formula & space group & method & energy above the ground-state hull [meV/atom] & cohesive energy [eV/atom] & density of states at the Fermi level [per eV per atom] & unrenormalized Sommerfeld coefficient γ$_{0}$ [mJ/(mol K²)] & mass density [g cm⁻³] \\
\hline
GaIn$_{2}$Y$_{6}$ & P-62m, hexagonal & r²SCAN & 0.0 & 4.12 & 0.59 & 12.60 & 5.36 \\